First-principles data

Formula & Symmetry & Functional & Longitudinal modulus, as AMSET was given it [GPa] \\
\hline
Ag$_{2}$GaAlS$_{4}$ & No. 82 & strained cells' stresses (r²SCAN) & 96 \\
layered perovskite Ca$_{3}$Ti$_{2}$O$_{7}$ & - & strained cells' stresses (r²SCAN) & 261 \\